Simulation summary

* bismuth indium sulfide BiInS in C2/m, monoclinic, electrons in the conduction band: r2SCAN+SOC (remark: The undoped crystal's own electrons and holes change the coefficient by 10 μV/K or more up to 10¹⁸ per cm³ at 600 K and up to 10¹⁹ at 900 K, and the second set's often at heavier doping and lower temperature too. Those values hang on the gap, and on giving electrons and holes the same relaxation time. r2SCAN usually makes a gap too narrow. HSE06 gives these bands a gap of 0.41 eV) Seebeck coefficient at 600 K (doping 1e+18 per cm³) -147 μV/K, Seebeck coefficient at 600 K (doping 1e+19 per cm³) -221 μV/K, Seebeck coefficient at 600 K (doping 1e+20 per cm³) -89 μV/K
* erbium aluminum carbide Er3AlC in Pm-3m, cubic, electrons in the conduction band: r2SCAN+SOC (remark: The undoped crystal's own electrons and holes change the coefficient by 10 μV/K or more up to 10²⁰ per cm³ at 300 K, up to 10²⁰ at 600 K and up to 10²¹ at 900 K, and the second set's often at heavier doping and lower temperature too. Those values hang on the overlap, and on giving electrons and holes the same relaxation time. r2SCAN can close a real gap. In the DFT code and without spin-orbit coupling, HSE06 gives these bands no gap) Seebeck coefficient at 600 K (doping 1e+18 per cm³) -33 μV/K, Seebeck coefficient at 600 K (doping 1e+19 per cm³) -34 μV/K, Seebeck coefficient at 600 K (doping 1e+20 per cm³) -46 μV/K, Seebeck coefficient at 600 K (doping 1e+21 per cm³) -59 μV/K
* NaLi2BP2O8 in P-1, triclinic, positive charge carriers (holes): HSE06+SOC Seebeck coefficient at 600 K (doping 1e+18 per cm³) 767 μV/K, Seebeck coefficient at 600 K (doping 1e+19 per cm³) 568 μV/K, Seebeck coefficient at 600 K (doping 1e+20 per cm³) 371 μV/K, Seebeck coefficient at 600 K (doping 1e+21 per cm³) 181 μV/K
* tetragonal yttrium oxyfluoride, positive charge carriers (holes): HSE06+SOC Seebeck coefficient at 600 K (doping 1e+18 per cm³) 833 μV/K, Seebeck coefficient at 600 K (doping 1e+19 per cm³) 635 μV/K, Seebeck coefficient at 600 K (doping 1e+20 per cm³) 437 μV/K, Seebeck coefficient at 600 K (doping 1e+21 per cm³) 239 μV/K
* copper gold indium selenide CuAuIn2Se4 in I-42m, tetragonal, positive charge carriers (holes): r2SCAN+SOC (remark: The undoped crystal's own electrons and holes change the coefficient by 10 μV/K or more up to 10¹⁹ per cm³ at 300 K, up to 10²⁰ at 600 K and up to 10²⁰ at 900 K, and the second set's often at heavier doping and lower temperature too. Those values, of which some even have their sign reversed, hang on the gap, and on giving electrons and holes the same relaxation time. r2SCAN usually makes a gap too narrow. HSE06 gives these bands a gap of 0.22 eV) Seebeck coefficient at 600 K (doping 1e+18 per cm³) -24 μV/K, Seebeck coefficient at 600 K (doping 1e+19 per cm³) 20 μV/K, Seebeck coefficient at 600 K (doping 1e+20 per cm³) 201 μV/K, Seebeck coefficient at 600 K (doping 1e+21 per cm³) 105 μV/K
* rubidium chromate (Rb2CrO4) in Pnma, orthorhombic, positive charge carriers (holes): r2SCAN+SOC (remark: The holes are so heavy that they may hop rather than move in bands, which the calculation assumes) Seebeck coefficient at 600 K (doping 1e+18 per cm³) 849 μV/K, Seebeck coefficient at 600 K (doping 1e+19 per cm³) 650 μV/K, Seebeck coefficient at 600 K (doping 1e+20 per cm³) 452 μV/K, Seebeck coefficient at 600 K (doping 1e+21 per cm³) 254 μV/K
* Zn2Ge2As3P in C2, electrons: HSE06+SOC Seebeck coefficient at 600 K (doping 1e+18 per cm³) -504 μV/K, Seebeck coefficient at 600 K (doping 1e+19 per cm³) -321 μV/K, Seebeck coefficient at 600 K (doping 1e+20 per cm³) -175 μV/K, Seebeck coefficient at 600 K (doping 1e+21 per cm³) -78 μV/K
* calcium silver telluride CaAg2Te2 in P-3m1, trigonal, electrons in the conduction band: HSE06+SOC Seebeck coefficient at 600 K (doping 1e+18 per cm³) -346 μV/K, Seebeck coefficient at 600 K (doping 1e+19 per cm³) -165 μV/K, Seebeck coefficient at 600 K (doping 1e+20 per cm³) -54 μV/K
* tetragonal lanthanum oxychloride in P4/nmm, tetragonal, positive charge carriers (holes): r2SCAN+SOC Seebeck coefficient at 600 K (doping 1e+18 per cm³) 824 μV/K, Seebeck coefficient at 600 K (doping 1e+19 per cm³) 626 μV/K, Seebeck coefficient at 600 K (doping 1e+20 per cm³) 429 μV/K, Seebeck coefficient at 600 K (doping 1e+21 per cm³) 236 μV/K
* calcium scandium gallium sulfide Ca2ScGaS5 in Cmc2_1, orthorhombic, positive charge carriers (holes): HSE06+SOC Seebeck coefficient at 600 K (doping 1e+18 per cm³) 646 μV/K, Seebeck coefficient at 600 K (doping 1e+19 per cm³) 450 μV/K, Seebeck coefficient at 600 K (doping 1e+20 per cm³) 263 μV/K, Seebeck coefficient at 600 K (doping 1e+21 per cm³) 113 μV/K
* Pd-Ga compound Pd3Ga7 in Im-3m, cubic, electrons in the conduction band: HSE06+SOC Seebeck coefficient at 600 K (doping 1e+18 per cm³) 2 μV/K, Seebeck coefficient at 600 K (doping 1e+19 per cm³) 2 μV/K, Seebeck coefficient at 600 K (doping 1e+20 per cm³) 2 μV/K, Seebeck coefficient at 600 K (doping 1e+21 per cm³) 4 μV/K
* zirconium ruthenium palladium antimonide Zr2RuPdSb2 in I-42d, tetragonal, electrons in the conduction band: HSE06+SOC Seebeck coefficient at 600 K (doping 1e+18 per cm³) -606 μV/K, Seebeck coefficient at 600 K (doping 1e+19 per cm³) -409 μV/K, Seebeck coefficient at 600 K (doping 1e+20 per cm³) -219 μV/K, Seebeck coefficient at 600 K (doping 1e+21 per cm³) -76 μV/K
* ErNbO4 in C2/c, holes: HSE06 hybrid DFT Seebeck coefficient at 600 K (doping 1e+18 per cm³) 735 μV/K, Seebeck coefficient at 600 K (doping 1e+19 per cm³) 537 μV/K, Seebeck coefficient at 600 K (doping 1e+20 per cm³) 342 μV/K, Seebeck coefficient at 600 K (doping 1e+21 per cm³) 171 μV/K
* strontium nitrate (Sr(NO3)2) in Pa-3, cubic, electrons in the conduction band: HSE06+SOC (remark: The electrons are so heavy that they may hop rather than move in bands, which the calculation assumes) Seebeck coefficient at 600 K (doping 1e+18 per cm³) -849 μV/K, Seebeck coefficient at 600 K (doping 1e+19 per cm³) -650 μV/K, Seebeck coefficient at 600 K (doping 1e+20 per cm³) -452 μV/K, Seebeck coefficient at 600 K (doping 1e+21 per cm³) -251 μV/K
* Cu3VTe2Se2 in Cmm2, orthorhombic, electrons in the conduction band: r2SCAN+SOC (remark: The undoped crystal's own electrons and holes change the coefficient by 10 μV/K or more up to 10¹⁸ per cm³ at 600 K and up to 10²⁰ at 900 K, and the second set's often at heavier doping and lower temperature too. Those values, of which some even have their sign reversed, hang on the gap, and on giving electrons and holes the same relaxation time. r2SCAN usually makes a gap too narrow) Seebeck coefficient at 600 K (doping 1e+18 per cm³) -415 μV/K, Seebeck coefficient at 600 K (doping 1e+19 per cm³) -576 μV/K, Seebeck coefficient at 600 K (doping 1e+20 per cm³) -385 μV/K, Seebeck coefficient at 600 K (doping 1e+21 per cm³) -201 μV/K
* magnesium beryllium arsenide MgBe2As2 in P-3m1, trigonal, electrons in the conduction band: HSE06+SOC Seebeck coefficient at 600 K (doping 1e+18 per cm³) -488 μV/K, Seebeck coefficient at 600 K (doping 1e+19 per cm³) -292 μV/K, Seebeck coefficient at 600 K (doping 1e+20 per cm³) -119 μV/K